Computed values

r2SCAN with independent particles and HSE06's gap, at 589 nm run on GeS₂ (germanium(IV) sulfide) (P4₂/nmc, #137), gap: HSE06, wavelength: 589, thickness: 500 finished: index of refraction at λ = 589 nm (if hν is below the direct bandgap) = 2.45, birefringence Δn at 589 nm for a photon energy below the direct gap = 0.025